First-principles data

Mg6TiO8 (Fm-3m, no. 225) by r²SCAN => unit cell volume (Z = 4) 598.2 Å³, volume per atom 9.970 Å³
SrCaF4 (P4/mmm, no. 123) by r²SCAN => unit cell volume 88.68 Å³, number of formula units Z 1
Mn2CoPb (F-43m, no. 216) by r2SCAN-L => volume of the conventional unit cell (16 atoms) 252.5 Å³
ErLuV2O8 (I-4, no. 82) by PBEsol => volume of the unit cell 271.6 Å³, number of atoms in the cell 24
Zr6O3N (R3, no. 146) by r²SCAN => unit-cell volume (hexagonal axes) 432.3 Å³, number of formula units Z 3
Ag3InZrTe4 (P-43m, no. 215) by r2SCAN+rVV10 => unit cell volume (9 atoms) 305.1 Å³
BaTiOF4 (Pbcm, no. 57) by r²SCAN => unit cell volume 391.7 Å³, number of formula units Z 4
Ba3RhC4 (C2/m, no. 12) by r²SCAN => cell volume V (16 atoms) 348.8 Å³